[SevenNet-l3i5 (machine-learned potential)] Na2K2OI2 [#139]: conventional cell volume = 453.5 Å³, number of formula units Z = 2, volume per atom = 32.39 Å³
[r²SCAN+rVV10] B2 AgSc [#221]: cell volume V = 39.36 Å³, number of atoms in the cell = 2
[HSE06+D3] C3H5AuClN [#11]: unit-cell volume = 284.3 Å³, number of formula units Z = 2
[PBEsol] Mg24Li5 [#217]: cell volume V = 1326 Å³, number of formula units Z = 2
[MACE-MPA-0 (machine-learned potential)] A-type scandium oxide: cell volume (Z = 1) = 56.28 Å³
[HSE06] LaAlSe2 [Pmn21]: unit cell volume (8 atoms) = 193.7 Å³
[r2SCAN] Ru2Li2Ge2B [#63]: volume of the unit cell (28 atoms) = 356.7 Å³
[r2SCAN] CuAu-ordered copper indium sulfide: cell volume V = 84.76 Å³, number of atoms in the cell = 4, volume per atom = 21.19 Å³
[MEAM (force field)] B19 PtV [#51]: unit cell volume = 56.16 Å³, number of formula units Z = 2, volume per atom = 14.04 Å³
[r2SCAN] PbCs2F2Cl4 [#139]: unit cell volume = 538.5 Å³, number of atoms in the cell = 18
[PBEsol] Zn3Au2 [#164]: volume of the conventional unit cell = 84.50 Å³, number of formula units Z = 1
[r2SCAN] elpasolite AlLiK2H6: unit-cell volume (Z = 4) = 467.7 Å³
[PBEsol] Mo2ZrHfSi2 [#31]: unit-cell volume (12 atoms) = 196.0 Å³
[PBE] HgZnS2 [#115]: unit cell volume = 93.30 Å³, number of formula units Z = 1
[LDA] ZnLa2O2 [#139]: volume of the conventional unit cell (Z = 2) = 205.9 Å³
[PBE] TaSCl [#160]: conventional cell volume (hexagonal axes) = 194.5 Å³, number of atoms in the cell = 9
[PBEsol] Al2Hg2ScBa [#164]: volume of the conventional unit cell = 146.6 Å³, number of formula units Z = 1
[AM05] ordered Cs0.5Rb0.5Br [#123]: cell volume = 154.2 Å³, number of atoms in the cell = 4
[PBEsol] Ga3InLa4O12 [#2]: volume of the conventional unit cell = 247.0 Å³, number of atoms in the cell = 20, volume per atom = 12.35 Å³
[PBEsol] ordered GaSb0.25P0.75 [#215]: unit cell volume (8 atoms) = 175.8 Å³
[PBEsol] InAlO3 [R3]: volume of the conventional unit cell (hexagonal axes, Z = 6) = 325.4 Å³, volume per atom = 10.85 Å³
[r2SCAN] calcium molybdate [#141]: unit cell volume = 357.4 Å³, number of formula units Z = 4
[PBEsol] ScInSe2 [R-3m] (remark: doubtful: it relaxed to a cell whose proportions differ from the given one's by over 8%): conventional cell volume (hexagonal axes, 12 atoms) = 290.7 Å³
[PBEsol] Mg2Na2SbP [#8]: volume of the unit cell = 668.7 Å³, number of atoms in the cell = 24
[mBEEF] C15 Cr2Zr [#227]: cell volume V (Z = 8) = 348.9 Å³
[rev-vdW-DF2] V2W2SeTe7 [#6]: volume of the unit cell = 290.1 Å³, number of formula units Z = 1
[MACE-MPA-0 (machine-learned potential)] ZrTiMn2Co2 [Imm2]: cell volume = 161.4 Å³, number of formula units Z = 2, volume per atom = 13.45 Å³
[SevenNet-0 (machine-learned potential)] Cu2NbTi [#99]: cell volume V = 58.81 Å³, number of formula units Z = 1
[LDA] Al2RhNi [#225]: cell volume = 196.9 Å³, number of atoms in the cell = 16
[r2SCAN] Ca4As2O9 [#165]: conventional cell volume = 374.4 Å³, number of formula units Z = 2
[vdW-DF2] VMgCaI6 [#149]: cell volume (9 atoms) = 351.9 Å³
[r2SCAN] Zr4BaSi2 [#2]: volume of the conventional unit cell (77 atoms) = 2010 Å³